First-principles data

At the DFT (r2SCAN) level, a self-trapped electron polaron in ringwoodite (magnesium orthosilicate) (remark: no self-trapped carrier was found) shows a self-trapping energy of 0.00 eV.